Calculated properties

| crystal | space group | case | theory | remark | result |
|---|---|---|---|---|---|
| Al6O | #166 | - | r2SCAN meta-GGA | - | lowest optical phonon at the zone centre (negative if imaginary) 99.60 cm⁻¹ |
| I4/mmm Sr3Ti2O7(001)/I-42d CuBSe2(101) interface | - | - | r2SCAN+rVV10 | - | work of separation 0.63 J/m²; shortest distance across 1.89 Å; interface dipole -1.49 eV |
| YPd3AuB | #191 | - | r2SCAN-L | - | density of states within about 0.4 eV of the Fermi level 0.397 states/eV per atom |
| D019 Sc3In | - | - | r2SCAN meta-GGA | - | interband ε2 (0.5 eV) 31; interband ε2 (0.75 eV) 30; interband ε2 (1 eV) 29; interband ε2 (1.25 eV) 33; interband ε2 (1.5 eV) 24; interband ε2 (2 eV) 14 |
| La2CuZn4Ge3 | P-4m2 | - | r2SCAN meta-GGA | - | electrons per atom (filled shells, La 5d) 2.5; band centre from the Fermi level (filled shells, La 5d) -2.69 eV; electrons per atom (filled shells, La 4f) 0.2; band centre from the Fermi level (filled shells, La 4f) -1.85 eV; electrons per atom (filled shells, Cu 3d) 9.8; band centre from the Fermi level (filled shells, Cu 3d) -2.99 eV |
| Li4Sr3Si2N6 | #12 | calculated at 600 K | r2SCAN meta-GGA | - | median free path (heat carriers) 3.7 nm; median speed (heat carriers) 2.8 km/s; median lifetime (heat carriers) 1.6 ps |
| GaMo3N5 | P21/m | - | r2SCAN meta-GGA | - | volume 10.9 Å³/atom |
| SeO2 | #19 | - | r2SCAN+rVV10 | - | calculated band gap 3.04 eV |
| non-crystalline La18.18Si18.18O63.64 | - | carbon substitutional on silicon | HSE06 hybrid DFT | this method failed its lab check; a learned potential made the glass; the carrier often lies away from the defect | standard deviation over sites of the transition level above valence band (+1/0) 0.37 eV |
| Y4BiTeSe2 | #10 | - | r2SCAN+rVV10 | - | interband ε2 (3 eV) 7.3; interband ε2 (5 eV) 8.0 |
| wurtzite AlN | - | defect pair of a scandium substitutional on aluminum and a zirconium substitutional on aluminum | r2SCAN meta-GGA | - | binding energy (positive if they attract) (Sc_Al(0) + Zr_Al(+1) → Sc_Al–Zr_Al(+1)) 0.01 eV; binding energy (positive if they attract) (Sc_Al(0) + Zr_Al(0) → Sc_Al–Zr_Al(0)) 0.32 eV; binding energy (positive if they attract) (Sc_Al(0) + Zr_Al(-1) → Sc_Al–Zr_Al(-1)) 0.77 eV |
| La2ScPt4Ga3 | P-4m2 | - | r2SCAN meta-GGA | - | states at the Fermi level per eV per atom of its element (La 5d) 0.79; states at the Fermi level per eV per atom of its element (La 4f) 0.096; states at the Fermi level per eV per atom of its element (Sc 3d) 0.66; states at the Fermi level per eV per atom of its element (Pt 5d) 0.38; states at the Fermi level per eV per atom of its element (Ga 4s) 0.042; states at the Fermi level per eV per atom of its element (Ga 4p) 0.48 |
| Y2RuAg | #225 | - | r2SCAN meta-GGA | - | interband ε2 (0.5 eV) 10; interband ε2 (0.75 eV) 35; interband ε2 (1 eV) 35; interband ε2 (1.25 eV) 29; interband ε2 (1.5 eV) 22; interband ε2 (2 eV) 14 |
| Sc2TiO | P63/mmc | - | PBEsol+U | - | density of states within about 0.2 eV of the Fermi level 0.794 states/eV per atom |
| C8H12NO5PS2 | #11 | - | r2SCAN+rVV10 | - | energy above hull 250 meV/atom; cohesive energy 4.53 eV/atom; density 1.65 g/cm³ |
| Pb2SiC | R3m | at 1.5 GPa | DFT (PBEsol) | - | volume 20.7 Å³/atom |